Calculations on Zr3ON (R-3) with r²SCAN yield a Zr-projected mean phonon frequency of 190 cm-1, an O-projected mean phonon frequency of 384 cm-1 and a N-projected mean phonon frequency of 480 cm-1.
With r²SCAN+rVV10, we obtain for Y2PdTe (Cmcm) a C_abs/V of a small sphere in water (400–700 nm) of 17 μm²/μm³ and a C_abs/V of a small sphere in water (700–1350 nm) of 10 μm²/μm³.
Calculations on GeS (Fddd) with r²SCAN shifted to the HSE06 gap yield a calculated excess of the optical onset over the energy gap of 0.25 eV, a direct-transition absorption onset at α = 10 × 10⁴ cm⁻¹ of 1.69 eV, an α_dir(589 nm) of 22 per μm and an ideal solar conversion efficiency of a 0.5 micron thick PV cell without phonon-assisted absorption of 26.2 %.
With PBEsol+U, we obtain for RuCuF5 (Imm2) (remark: has imaginary modes) an optical dielectric constant of 3.42, an optical index n of 1.85, a linear birefringence of 0.339, a normal-incidence reflectance below the band gap of 0.089, a high-frequency polarizability α_∞ of 10.7 Å³ per formula unit and a highest longitudinal-optic (LO) polar mode frequency of 687 cm-1.
Calculations on TiBaF5 (C2/c) with r²SCAN+U yield a single-crystal elastic constant C46 of -7.5 GPa.
With LDA, we obtain for C4H10Te (P1) a reciprocal of the direction-averaged inverse hole effective mass of 3.506 m_0.
With r²SCAN+rVV10, we obtain for PuNpCs2Se4 (P2/m) a magnetic moment of 1.1 μB per atom.
Calculations on Ca vacancy in Sr2CaWO6 (P21/c) with HSE yield a transition level ε(+/4+) measured down from the CBM of 3.24 eV.